{"formula": "amorphous In51Sn49 oxide", "xc": "r2SCAN+rVV10", "remark": "a learned potential made the glass", "Born effective charge averaged over In atoms [e]": 3.33, "Born effective charge averaged over O atoms [e]": -2.12, "Born effective charge averaged over Sn atoms [e]": 4.10}
{"formula": "amorphous Zn0.58Sn0.24Mg0.18O1.24", "xc": "r2SCAN+rVV10", "remark": "a learned potential made the glass", "Born effective charge averaged over Mg atoms [e]": 2.07, "Born effective charge averaged over O atoms [e]": -2.04, "Born effective charge averaged over Sn atoms [e]": 3.86, "Born effective charge averaged over Zn atoms [e]": 2.10}
{"formula": "amorphous Si69Ca31 oxynitride with 52% N", "xc": "r2SCAN+rVV10", "remark": "a learned potential made the glass", "Born effective charge averaged over Ca atoms [e]": 2.40, "Born effective charge averaged over N atoms [e]": -2.30, "Born effective charge averaged over O atoms [e]": -1.97, "Born effective charge averaged over Si atoms [e]": 3.09}
{"formula": "amorphous Si0.59B0.31Ti0.1O1.845", "xc": "r2SCAN+rVV10", "remark": "a learned potential made the glass; the cells have voids", "Born effective charge averaged over B atoms [e]": 2.26, "Born effective charge averaged over O atoms [e]": -1.64, "Born effective charge averaged over Si atoms [e]": 3.32, "Born effective charge averaged over Ti atoms [e]": 3.62}